DFT results

tetragonal Cu$_3$MoTi$_4$ (P4/mmm, #123), -2.4% uniaxial deformation along [100] by r2SCAN meta-GGA -> total magnetic moment per atom 0.29 Bohr magnetons per atom
thortveitite-type manganese(II) pyrovanadate, biaxially strained by -0.8% in the (001) plane by PET-OMat-S (machine-learned potential) -> min. optical phonon freq. at Γ (imag. as negative) 66.65 cm-1
monoclinic strontium gallate (P2$_1$, #4), V$_\text{Ga}$, at (0.29, 0.33, 0.81) on Wyckoff site 2a, growth optimized to form this defect by r²SCAN with HSE06 band edges -> formation energy at the VBM for charge state +3 1.70 eV, formation energy at the VBM for charge state +2 2.11 eV, formation energy at the VBM for charge state +1 3.49 eV, formation energy at the VBM for charge state 0 5.25 eV, formation energy at the VBM for charge state -1 7.07 eV, formation energy at the VBM for charge state -2 10.08 eV
monoclinic CeLa$_2$Cs$_3$Se$_6$ (C2/m, #12) by r²SCAN+rVV10 -> m$_e$* 1.00 m0
cubic Co$_3$V (Pm$\bar{3}$m, #221), Re$_\text{V}$, 1 of 8 replaced by optPBE-vdW -> density of electronic states g(E) within roughly 0.4 eV on either side of the Fermi level 0.961 states/eV per atom
tetragonal IrBa$_2$O$_4$ (I4/mmm, #139), -1.5% uniaxial deformation along [110] by r2SCAN meta-GGA -> min. optical phonon freq. at Γ (imag. as negative) 93.12 cm-1
P2$_1$/m ZrS$_3$(001)/F$\bar{4}$3m HoNiSb(110) interface by r²SCAN+rVV10 -> W$_{sep}$ 1.33 J/m^2, smallest cross-interface atomic separation 2.23 Å, dipole potential step across the interface 1.27 eV
orthorhombic Ga$_3$CuP$_2$Se$_2$ (Fmm2, #42) by DD-r²SCANH with spin-orbit coupling -> calculated electronic band gap 1.25 eV
FeCo4Ni7 (P-1) by r2SCAN meta-GGA -> elastic tensor component C$_{24}$ -3.5 GPa, elastic tensor component C$_{25}$ 45.4 GPa, elastic tensor component C$_{26}$ 0.9 GPa, elastic tensor component C$_{34}$ 5.5 GPa, elastic tensor component C$_{35}$ 10.4 GPa, elastic tensor component C$_{36}$ 4.9 GPa
monoclinic Ga$_3$Pd$_2$Sr$_4$ (C2/m, #12) by r2SCAN meta-GGA -> Pd 4d orbital occupancy per atom 9.4, band center ε_4d − E$_F$ of occupied Pd states -3.34 eV, Ga 4s orbital occupancy per atom 1.5, band center ε_4s − E$_F$ of occupied Ga states -6.05 eV, Ga 4p orbital occupancy per atom 2.7, band center ε_4p − E$_F$ of occupied Ga states -2.04 eV
Pm$\bar{3}$m PdCu$_3$(111)/R$\bar{3}$m LiRhO$_2$(0001) interface by r²SCAN+rVV10 -> smallest cross-interface atomic separation 2.47 Å, dipole potential step across the interface 2.22 eV
monoclinic C$_3$H$_6$BiI$_2$NS$_2$ (C2/c, #15) by r²SCAN+rVV10 -> hole effective mass m$_h$* at 7° from [001] 3.1 m0, m$_h$ at 7° to the (100) plane normal 4.3 m0, hole effective mass along b 12 m0
orthorhombic Cu$_3$Ca$_2$O$_5$ (Cmmm, #65) by r2SCAN meta-GGA -> spacing between the uppermost valence band and the next one of like spin 0.20 eV
tetragonal Zn$_3$AuPt$_2$ (P4/mmm, #123), under 3 GPa pressure by r2SCAN meta-GGA -> min. optical phonon freq. at Γ (imag. as negative) 46.95 cm-1
Sc2CS (R-3m) by r²SCAN-L -> ΔE$_f$ -1.54 eV/atom
WPd4 (I4/mmm) by GGA-PBEsol -> G$_{Hill}$ 86.96 GPa, Young's modulus (Voigt–Reuss–Hill average) 231.0 GPa, C$_{11}$ 374.3 GPa, C$_{12}$ 124.7 GPa, C$_{13}$ 177.8 GPa, C$_{33}$ 306.5 GPa